CoCO3 (space group R-3c) / DFT-PBEsol / volume of the conventional unit cell (hexagonal axes, 30 atoms): 270.2 Å³
Ag2SnSe3 (space group Cmc21) / PET-OMat-S (machine-learned potential) / unit cell volume: 689.4 Å³ / number of atoms in the cell: 24
TiTa₁₀Nb₃C₇ (space group P3, No. 143) / DFT-r2SCAN / unit cell volume (Z = 1): 290.0 Å³
Zr2AgCuSi4 (space group P-4m2) / DFT-PBEsol / unit cell volume (Z = 1): 126.7 Å³ / volume per atom: 15.83 Å³
Hf₄ZrC₂N₃ (space group I4mm, No. 107) / DFT-PBEsol / volume of the conventional unit cell (Z = 2): 236.9 Å³
MgPtBi (space group F-43m, No. 216) / DFT-r2SCAN / unit cell volume (12 atoms): 270.1 Å³
Y₃AgGa₂ (space group P4/mmm, No. 123) / r2SCAN+D3(BJ) / cell volume: 136.2 Å³ / number of formula units Z: 1
La₄MgPd (space group F-43m, No. 216) / DFT-PBEsol / cell volume: 2912 Å³ / number of formula units Z: 16
LiScTiO₄ (space group Cm, No. 8) / DFT-r2SCAN / unit cell volume (14 atoms): 151.8 Å³ / volume per atom: 10.84 Å³
SrTiNiAs2 (space group I-4m2) / DFT-HSE06 / unit cell volume (Z = 2): 202.4 Å³ / volume per atom: 20.24 Å³
NbGeH (space group P-6m2, No. 187) / DFT-r2SCAN / unit-cell volume (3 atoms): 36.99 Å³
Mn₂Al (space group I4/mcm, No. 140) / PET-OMat-S (machine-learned potential) (remark: not the ground state) / cell volume V (12 atoms): 156.2 Å³ / volume per atom: 13.01 Å³
ThZr2H7 (space group I41md) / DFT-r2SCAN / conventional cell volume: 385.6 Å³ / number of atoms in the cell: 40
Nb₃N₄ (space group Cmcm, No. 63) / DFT-r2SCAN / unit-cell volume (Z = 12): 964.3 Å³ / volume per atom: 11.48 Å³
SiBiTe3 (space group R-3) / SCAN+rVV10 / unit cell volume (hexagonal axes, 30 atoms): 1002 Å³
Ag₄Pd₄Ge (space group I4/mmm, No. 139) / DFT-r2SCAN / cell volume V (Z = 2): 286.9 Å³ / volume per atom: 15.94 Å³
V₁₄FeRu (space group P4/mmm, No. 123) / DFT-r2SCAN / conventional cell volume: 208.2 Å³ / number of formula units Z: 1 / volume per atom: 13.01 Å³
AcAlSi (space group C2/m, No. 12) / DFT-r2SCAN / conventional cell volume: 602.6 Å³ / number of formula units Z: 8 / volume per atom: 25.11 Å³
rock salt lutetium nitride / MACE-MPA-0 (machine-learned potential) / cell volume V: 106.5 Å³ / number of formula units Z: 4
IrRhZnAl (space group F-43m, No. 216) / PET-OMAD-S (machine-learned potential) / volume of the conventional unit cell (Z = 4): 211.5 Å³ / volume per atom: 13.22 Å³
sodium thioarsenite (Na₃AsS₃) (space group R3c, No. 161) / DFT-r2SCAN / conventional cell volume (hexagonal axes): 929.0 Å³ / number of atoms in the cell: 42
carbon diselenide (CSe₂) (space group Pa-3, No. 205) / r2SCAN+rVV10 / unit-cell volume (Z = 4): 206.0 Å³
Pt₂CuGa (space group P4/mmm, No. 123) / DFT-r2SCAN / unit cell volume: 55.84 Å³ / number of atoms in the cell: 4 / volume per atom: 13.96 Å³
ScNbRuRh (space group F-43m, No. 216) / DFT-r2SCAN / unit cell volume (Z = 4): 257.1 Å³ / volume per atom: 16.07 Å³